First-principles data

With r²SCAN, we obtain for LaO<sub>6</sub>UY (space group P-31c, no. 163) a distance to the convex hull of 108 meV/atom, a cohesive energy of 6.99 eV per atom, a mass per unit volume of 6.49 g/cm^3 and a formation energy with SOC of -3.630 eV per atom.
Calculations on CuNaSe (space group P-6m2, no. 187) with vdW-DF yield a lowest optical-branch frequency at the BZ center (negative for an imaginary mode) of 77.76 cm⁻¹.